Compound & Space group & Method & Result \\
\hline
GaN4Sc3 & #44 & HSE06 & cell volume V 205.4 Å³; number of formula units Z 2 \\
AgCdLiSe3SiTe & #1 & MACE-MPA-0 (machine-learned potential) & cell volume V 217.0 Å³; number of atoms in the cell 8 \\
Na3P & Fm-3m & PBE & cell volume V 343.0 Å³; number of formula units Z 4 \\
ScAlN2 & P4/mmm & PET-OMat-S (machine-learned potential) & cell volume V 40.84 Å³; number of formula units Z 1 \\
O7V6 & #225 & r²SCAN & cell volume V 491.4 Å³; number of formula units Z 4; volume per atom 9.450 Å³ \\
CdPd2Y3 & #123 & SevenNet-0 (machine-learned potential) & cell volume V 140.3 Å³; number of formula units Z 1 \\
Mn2O7Tl2 & #227 & HSE06 & cell volume V 957.4 Å³; number of atoms in the cell 88 \\
NiRh2W & #139 & r²SCAN & cell volume V (Z = 2) 107.5 Å³ \\
Hf2ZrN2 & C2/m & SevenNet-0 (machine-learned potential) & cell volume V (Z = 2) 140.6 Å³ \\
LaO3Sb & #160 & r²SCAN & cell volume V (hexagonal axes) 310.7 Å³; number of formula units Z 3; volume per atom 20.71 Å³ \\
FeSbTi & #131 & r²SCAN & cell volume V 214.4 Å³; number of formula units Z 4; volume per atom 17.87 Å³ \\
Sc5Rh2In4 & Pbam & r²SCAN & cell volume V 450.6 Å³; number of formula units Z 2; volume per atom 20.48 Å³ \\
BeTe4Zn3 & #121 & r²SCAN & cell volume V (16 atoms) 431.5 Å³; volume per atom 26.97 Å³ \\
Pr2Co3OsSi4 & P-4m2 & r²SCAN & cell volume V 162.1 Å³; number of formula units Z 1; volume per atom 16.21 Å³ \\
Ni4Sn2Y & #136 & r²SCAN & cell volume V 226.2 Å³; number of atoms in the cell 14 \\
Cu2SbZr & #194 & AM05 & cell volume V 134.0 Å³; number of atoms in the cell 8 \\
ordered ReO3-type F6FeZr & - & r²SCAN & cell volume V 537.9 Å³; number of formula units Z 4 \\
AlBiGaP & #25 & PET-OMat-S (machine-learned potential) & cell volume V 106.5 Å³; number of atoms in the cell 4 \\
Al6N8SiZn & #6 & WC & cell volume V (Z = 1) 168.1 Å³; volume per atom 10.51 Å³ \\
Na2CoRhO4 & P-3m1 & r²SCAN+U & cell volume V 81.04 Å³; number of atoms in the cell 8 \\
Cl2HgNO3Rb & #194 & PBEsol & cell volume V (16 atoms) 330.7 Å³ \\
Ba2CdZn & #225 & r²SCAN & cell volume V 577.8 Å³; number of formula units Z 4; volume per atom 36.11 Å³ \\
Y3CoSi2 & Pnma & r²SCAN & cell volume V (24 atoms) 525.1 Å³ \\
CHf3N3V & #38 & PBE & cell volume V 180.0 Å³; number of formula units Z 2 \\
Zn3Al & Pm-3m & HSE06 & cell volume V (Z = 1) 62.64 Å³; volume per atom 15.66 Å³ \\
scandia & #167 & rigid-ion Morse (force field) & cell volume V (hexagonal axes, Z = 6) 352.3 Å³ \\
MgAl & Fd-3m & r²SCAN & cell volume V 299.9 Å³; number of formula units Z 8 \\
AgIr2Rh3 & #156 & PET-MAD-S 1.6 (machine-learned potential) & cell volume V 87.02 Å³; number of formula units Z 1 \\
zirconium disulfide & #29 & PBEsol & cell volume V (12 atoms) 233.3 Å³ \\
Mo2GaC MAX phase & P63/mmc & r²SCAN & cell volume V 106.2 Å³; number of atoms in the cell 8 \\
SrCa2AuN & P4/mmm & r²SCAN & cell volume V (Z = 1) 119.7 Å³; volume per atom 23.94 Å³ \\
Nb7Si2O11 & P-3m1 & r²SCAN & cell volume V (20 atoms) 225.2 Å³ \\